Calculated properties

In₂Y₆O (Fm-3m, no. 225), face: (1 0 0) by r2SCAN -> surface energy γ of the (100) face with its energetically favored termination 0.85 J m-2, (100) work function for the energetically most favorable termination 2.99 eV